Computed values

crystal  space group  theory  result
Mo3Ta  Imma  r²SCAN  interband contribution to ε2 at 0.5 eV 69; interband contribution to ε2 at 0.75 eV 51; interband contribution to ε2 at 1 eV 38; interband contribution to ε2 at 1.25 eV 39; interband contribution to ε2 at 1.5 eV 36; interband contribution to ε2 at 2 eV 27
AlGaTe3  Cmc21  HSE06+D3(BJ)  computed energy band gap 1.14 eV
YMg4Eu3  P4/mmm  GGA-PBEsol  E_form -0.10 eV atom⁻¹
NiNb2Te2O10  P-1  r2SCAN+U  antiferromagnetic transition temperature 12 K; mean-field ordering temperature 18 K; Curie–Weiss temperature -14 K; magnon bandwidth W 5.0 meV; maximum spin wave speed c_max 3.2 km/s; magnon velocity (minimum) 1.2 km/s
Ti4Fe3Co2  P-3m1  r²SCAN  real permittivity ε′ at 633 nm 5.5; ε2 at 633 nm 21
Bi2Sr2Ba2O  I4/mmm  r2SCAN+rVV10 shifted to the HSE06 gap  computed absorption onset relative to the band gap 0.02 eV; direct absorption edge (α = 10 μm⁻¹) 2.23 eV; α_dir(589 nm) 8.3 per μm; ideal solar conversion efficiency of a 0.5 micron thick PV cell without phonon-assisted absorption 30.0 %
Ag3Al  P63/mmc  r²SCAN  net spin moment 0.00 μB per atom
CrAlGa2O6  R3  r2SCAN+U  average Bader volume of Ga 7.1 Å^3; average Bader volume of Al 3.2 Å^3; average Bader volume of Cr 7.6 Å^3; average Bader volume of O 11.5 Å^3